Simulation summary

Q: What does HISS give for the (1 0 0) face of ScAl₂Si in I4̄m2, no. 119 (film thickness 7.7 Å)?
A: The theoretical bandgap is 0.00 eV.

Task: estimate the B3LYP result for Mg₃Hg₅S₇Se in P3m1, no. 156 (lattice parameters set to Cd₃Hg₅S₇Se values).
Answer: theoretical bandgap 0.78 eV